Simulation summary

According to r2SCAN, Hf3Pd5 [P4/mmm, tetragonal] has a D(EF) of 0.44 per eV per atom.
According to PBEsol+D3(BJ), AuMg3Zn2 [Amm2, orthorhombic] has a volume of 16.2 Å³/atom.
According to r2SCAN + spin-orbit coupling, free holes in W3MoSe4S4 [P3m1, trigonal] (remark: The undoped crystal's own electrons and holes change the coefficient by 10 μV/K or more up to 10¹⁹ per cm³ at 900 K, and the second set's often at heavier doping and lower temperature too. Those values hang on the gap, and on giving electrons and holes the same relaxation time. r2SCAN usually makes a gap too narrow. HSE06 gives these bands a gap of 0.95 eV) has a S at carrier concentration 1e+18 cm⁻³ and T = 300 K of 425 μV K⁻¹, a S at carrier concentration 1e+19 cm⁻³ and T = 300 K of 229 μV K⁻¹, a S at carrier concentration 1e+20 cm⁻³ and T = 300 K of 85 μV K⁻¹ and a S at carrier concentration 1e+21 cm⁻³ and T = 300 K of 31 μV K⁻¹.
According to MACE-MPA-0 (machine-learned potential), PtPd5GeSi2 [Amm2, orthorhombic] has a volume of 14.9 Å³/atom.
According to PET-MAD-S 1.6 (machine-learned potential), Ga3BP4 [R3m] (+2% uniaxial strain along [0001], other dimensions held) has an E_strain of 4.773 meV atom⁻¹ and a uniaxial stress σ (positive in tension) of 4.211 GPa.
According to PET-OMAD-S (machine-learned potential), CaAu2GaAl [I-4m2, tetragonal] has a lowest zone-center optical phonon frequency (negative if imaginary) of 62.42 cm-1.
According to r2SCAN, FrHg [Cmcm, orthorhombic] has a ΔHf of -0.24 eV/atom.
At the r2SCAN+rVV10 level, the (110) surface of HgCd7Te8 [F-43m] (ending in Cd4Te4 over HgCd3Te4 and, on the other side, ending in HgCd3Te4 over Cd4Te4) shows a surface energy averaged over both terminations of 0.36 J m⁻² and an average of the principal surface stresses (mean of both faces, tension positive) of 0.3 N/m.